formula; symmetry; case; functional; median heat-carrier MFP [nm]; thermal-conductivity-weighted median phonon group velocity [km/s]; median heat-carrier lifetime [ps]
3R-MoTe₂; -; for T = 600 K; r²SCAN+rVV10; 45; 2.3; 17
PtIn; C2/m; at 300 K; r2SCAN; 24; 1.8; 12
GeSeS; Pmm2, #25; for T = 300 K; r²SCAN+rVV10; 37; 3.6; 11
Ga₂Te₃; Cc, #9; for T = 600 K; r²SCAN+rVV10; 33; 1.7; 18
cuprite Cu₂O; -; for T = 300 K; r2SCAN; 6.2; 2.7; 2.7
La2GaSbO7; Imma; at 300 K; r2SCAN; 21; 3.1; 5.6
BaCu₂V₂O₈; I-42d, #122; for T = 600 K; r2SCAN; 9.0; 2.2; 4.5
FeSeS; Pmn2₁, #31; for T = 600 K; r2SCAN; 25; 3.6; 6.6
defect chalcopyrite ZnGa₂S₄; -; for T = 300 K; r2SCAN; 180; 2.9; 57
CrON; C2/m; at 300 K; r2SCAN; 54; 5.1; 10
Nb2PtSe2S4; C2/m; at 300 K; r²SCAN+rVV10; 76; 2.7; 33
ordered In₀.₂₅Ga₁.₇₅O₃; P-1, #2; for T = 300 K; r2SCAN; 100; 3.4; 24
CaMg₂CrN₄; Pmn2₁, #31; for T = 300 K; r2SCAN; 88; 4.0; 15
ErSCl; Pmmn, #59; for T = 600 K; r²SCAN+rVV10; 15; 2.1; 7.3
Y₃Mg₂VS₈; R-3m, #166; for T = 600 K; r2SCAN; 46; 2.9; 13
BaCaFeN2; C2/m; at 600 K; r2SCAN; 28; 2.3; 10
cubic perovskite SrSiO₃; -; for T = 300 K; r2SCAN; 32; 4.8; 6.4
olivine-type NaErGeO₄; -; for T = 300 K; r2SCAN; 38; 2.7; 13
Sm₂ThS₅; Pnma, #62; for T = 300 K; r2SCAN; 37; 2.3; 14
CuMg(SeO₃)₂; C2/m, #12; for T = 300 K; r2SCAN; 38; 2.6; 13
CaCrO4; I41/amd; at 600 K; r2SCAN; 8.5; 3.3; 2.3
NaGaSi2O6; C2/c; at 300 K; r2SCAN; 28; 3.9; 6.7
Cu₆SnWSe₈; F-43m, #216; for T = 300 K; r2SCAN; 210; 1.6; 110
Ba₄Mn₂O₇; Cmce, #64; for T = 600 K; r²SCAN+U; 25; 2.6; 7.6
wurtzite CdSe; -; for T = 300 K; r²SCAN+rVV10; 71; 1.5; 39
Ga3VO7; R3m; at 300 K; r2SCAN; 25; 3.3; 6.8
ZnAlON; Pca21; at 600 K; r2SCAN; 110; 3.8; 22
ZnInON; Pca21; at 300 K; r2SCAN; 120; 2.5; 49
wurtsalt ZnZrN2; P3m1; at 300 K; r2SCAN; 21; 3.4; 4.6
PtSeS; P3m1, #156; for T = 300 K; r²SCAN+rVV10; 150; 2.8; 35
MnCu3; Pm-3m; at 300 K; r2SCAN; 6.6; 2.4; 3.0
Ag₂ScInS₄; I-4, #82; for T = 300 K; r2SCAN; 17; 1.4; 11